Compound	Space group	Theory	Result	observed
C10H11NO4	P-1, triclinic	r2SCAN+rVV10	hull distance 185 meV/atom; cohesive energy 4.94 eV per atom; D_calc 1.52 g cm⁻³	-
ordered CsHg0.5Cd0.5F3	Fm-3m, cubic	r²SCAN	hull distance 1 meV/atom; cohesive energy 3.28 eV per atom; D_calc 6.19 g cm⁻³; formation energy per atom including spin-orbit coupling -2.459 eV per atom	-
Na2InPuI6	R3, rhombohedral	r2SCAN+rVV10	hull distance 37 meV/atom; cohesive energy 2.96 eV per atom; D_calc 4.77 g cm⁻³; formation energy per atom including spin-orbit coupling -1.196 eV per atom	-
LiBO2 (lithium metaborate)	I-42d, tetragonal	r²SCAN	hull distance 0.0 meV/atom; cohesive energy 5.92 eV per atom; D_calc 2.90 g cm⁻³	LiBO2 (phase not stated): density 2.18 g/cm³ (298 K, monoclinic)
SrSnB2S6	R-3, rhombohedral	r²SCAN	hull distance 85 meV/atom; cohesive energy 4.35 eV per atom; D_calc 3.08 g cm⁻³; formation energy per atom including spin-orbit coupling -0.831 eV per atom	-
Rb3YbF6	P21/c, monoclinic	r²SCAN	hull distance 0.0 meV/atom; cohesive energy 4.39 eV per atom; D_calc 4.40 g cm⁻³; formation energy per atom including spin-orbit coupling -3.452 eV per atom	-
K2CaMnI6	R-3	r2SCAN+U+rVV10	hull distance 51 meV/atom; D_calc 3.91 g cm⁻³; formation energy per atom including spin-orbit coupling -1.425 eV per atom	-
C11H17FN8O3	P-1, triclinic	r2SCAN+rVV10	hull distance 149 meV/atom; cohesive energy 4.66 eV per atom; D_calc 1.58 g cm⁻³	-
BeBrCl	Ima2, orthorhombic	r2SCAN+rVV10	hull distance 10 meV/atom; cohesive energy 3.64 eV per atom; D_calc 2.85 g cm⁻³	-
Sr2H3Br	P-3m1, trigonal	r²SCAN	hull distance 5 meV/atom; cohesive energy 3.12 eV per atom; D_calc 3.95 g cm⁻³	-
CsBiSn2Br8	P-1	r2SCAN+rVV10	hull distance 73 meV/atom; cohesive energy 2.83 eV per atom; D_calc 4.62 g cm⁻³; formation energy per atom including spin-orbit coupling -0.953 eV per atom	-
Tl2CuCdBr5	Cmc21, orthorhombic	r2SCAN+rVV10	hull distance 20 meV/atom; cohesive energy 2.80 eV per atom; D_calc 6.28 g cm⁻³; formation energy per atom including spin-orbit coupling -0.808 eV per atom	-